When Cu₆Be₂Si₃ [Ibam] is calculated with r2SCAN, the volume of the unit cell (Z = 4) is 509.1 Å³ and the volume per atom is 11.57 Å³. We ran HSE06 on Ag₂MnSnSe₄ [I4̄2m] and found that its unit cell volume (Z = 2) is 439.5 Å³. When dicobalt boride [I4/mcm] is calculated with r2SCAN, the unit cell volume (12 atoms) is 103.2 Å³ and the volume per atom is 8.600 Å³. We ran PBEsol on Cd₆ZnHgS₆Te₂ [P1] and found that its unit cell volume is 420.5 Å³ and its number of formula units Z is 1. When Ca₂RhGe₂ [C2/m] is calculated with r2SCAN, the volume of the unit cell (20 atoms) is 429.8 Å³. We ran r2SCAN+rVV10 on antimony(III) selenide [P2₁/m] (remark: doubtful: it relaxed to a cell whose proportions differ from the given one's by over 8%) and found that its unit cell volume (Z = 2) is 282.6 Å³. We ran PET-MAD-S 1.6 (machine-learned potential) on elpasolite CABB and found that its volume of the unit cell is 1456 Å³ and its number of atoms in the cell is 40. We ran r2SCAN+U+rVV10 on Sn₂VO₆ [Amm2] and found that its cell volume V is 409.0 Å³, its number of atoms in the cell is 36 and its volume per atom is 11.36 Å³. When tetradymite-type Sb₂SeTe₂ [R3̄m] is calculated with PBE+D3(BJ), the conventional cell volume (hexagonal axes) is 445.2 Å³ and the number of atoms in the cell is 15. When Ta2WOs [Fm-3m] is calculated with PBEsol, the cell volume (16 atoms) is 257.2 Å³. When Zr₃IrRhNiAl₃ [P6̄] is calculated with PBEsol, the volume of the conventional unit cell is 148.2 Å³ and the number of atoms in the cell is 9. When In₄Al₃NP₆ [R3m] is calculated with HSE06, the cell volume (hexagonal axes) is 919.6 Å³ and the number of formula units Z is 3. We ran r2SCAN+rVV10 on MgCd3S4 [P-43m] and found that its unit cell volume is 194.9 Å³ and its number of formula units Z is 1. When SrCd5O6 [C2/m] is calculated with HSE06, the cell volume (Z = 2) is 326.7 Å³. We ran r2SCAN on LiAsSe₂ [P1] and found that its unit cell volume (Z = 2) is 179.6 Å³. We ran r2SCAN on CuIn [P6/mmm] and found that its unit cell volume is 110.1 Å³ and its number of formula units Z is 3. When Cd₂SPo [I4̄2d] is calculated with r2SCAN, the unit-cell volume (16 atoms) is 499.9 Å³. When ferroelectric LiNbO3 [R3c] is calculated with SevenNet-0 (machine-learned potential), the unit cell volume (hexagonal axes) is 334.1 Å³ and the number of atoms in the cell is 30. We ran MACE-MPA-0 (machine-learned potential) on ZnLa₂TiO₆ [R3̄] and found that its volume of the conventional unit cell (hexagonal axes) is 378.1 Å³ and its number of atoms in the cell is 30. We ran PBEsol on MnFePt₆ [Fm3̄m] (remark: not the ground state) and found that its cell volume is 461.4 Å³ and its number of atoms in the cell is 32. When manganese(II) selenide [Cmc2₁] is calculated with PBEsol, the unit cell volume (8 atoms) is 185.4 Å³ and the volume per atom is 23.18 Å³. When Ca₃Zn [P6̄m2] is calculated with LDA, the cell volume is 128.7 Å³ and the number of atoms in the cell is 4. We ran PBE on CaPdSn [Pnma] and found that its cell volume V is 277.8 Å³, its number of atoms in the cell is 12 and its volume per atom is 23.15 Å³. We ran r2SCAN on iridium sesquiselenide [R3̄c] and found that its unit cell volume (hexagonal axes) is 572.7 Å³ and its number of atoms in the cell is 30.